DFT results

Formula & Symmetry & Theory & Result \\
\hline
GaInB$_{2}$N$_{4}$ & P3m1, No. 156 & rev-vdW-DF2 & unit cell volume 81.63 Å³; number of formula units Z 1 \\
YInN$_{2}$ & P4/mmm, No. 123 & PET-OMat-S (machine-learned potential) & unit cell volume 56.13 Å³; number of formula units Z 1; volume per atom 14.03 Å³ \\
Ba$_{2}$ErTaO$_{6}$ & I4/m, No. 87 & r2SCAN+rVV10 & unit cell volume (Z = 2) 295.4 Å³; volume per atom 14.77 Å³ \\
Be$_{2}$Ge & Fm$\bar{3}$m, No. 225 & r2SCAN & unit cell volume 153.7 Å³; number of atoms in the cell 12; volume per atom 12.81 Å³ \\
Pd3Si2 & R-3m & HSE06 & unit cell volume (hexagonal axes, Z = 3) 215.0 Å³ \\
CoNiGa$_{2}$ & Fm$\bar{3}$m, No. 225 & r2SCAN & unit cell volume 191.0 Å³; number of atoms in the cell 16 \\
Mo$_{3}$W & Pm$\bar{3}$n, No. 223 & HSEsol+SOC & unit cell volume 124.0 Å³; number of formula units Z 2 \\
KBa6Rh2As & P-3m1 & r2SCAN & unit cell volume 494.7 Å³; number of atoms in the cell 10; volume per atom 49.47 Å³ \\
defect chalcopyrite cadmium thioaluminate & I$\bar{4}$, No. 82 & r2SCAN & unit cell volume (14 atoms) 318.4 Å³ \\
V4MnOs5 & Amm2 & PET-OMat-S (machine-learned potential) & unit cell volume (20 atoms) 277.5 Å³; volume per atom 13.88 Å³ \\
Mg$_{2}$ZrS$_{3}$O & Cm, No. 8 & r2SCAN & unit cell volume (14 atoms) 298.4 Å³ \\
TiTa$_{4}$Fe$_{5}$ & P4/mmm, No. 123 & PET-OMat-S (machine-learned potential) & unit cell volume 140.9 Å³; number of atoms in the cell 10 \\